Calculated properties

Within BEEF-vdW, triclinic AuSeO3 (#2) (remark: doubtful: it relaxed to a cell whose proportions differ from the given one's by over 8%) is found to have a unit cell volume of 193.1 Å³, a number of formula units Z of 2 and a volume per atom of 19.31 Å³.
monoclinic indium gallium aluminum phosphide (InGa3Al2P6) (#5) was studied in DFT-r2SCAN, where its conventional cell volume equals 508.7 Å³ and its number of formula units Z equals 2.